[r2SCAN+rVV10] ScTeCl (Pmmn): monolayer ionization energy = 5.24 eV, electron affinity E_EA of the free-standing monolayer = 4.54 eV, monolayer thickness excluding van der Waals radii = 5.44 Å, center-to-center distance between adjacent layers in the bulk = 7.63 Å, closest atomic contact between neighboring layers = 3.85 Å
[r2SCAN+rVV10] HgAs2 (C2/m): monolayer ionization energy = 4.91 eV, electron affinity E_EA of the free-standing monolayer = 4.06 eV, monolayer thickness excluding van der Waals radii = 1.62 Å, center-to-center distance between adjacent layers in the bulk = 4.05 Å, closest atomic contact between neighboring layers = 3.37 Å
[r2SCAN+U+rVV10] BiMn2Cl8 (P-1, triclinic): monolayer ionization energy = 7.31 eV, electron affinity E_EA of the free-standing monolayer = 7.12 eV, monolayer thickness excluding van der Waals radii = 3.79 Å, center-to-center distance between adjacent layers in the bulk = 6.36 Å, closest atomic contact between neighboring layers = 3.53 Å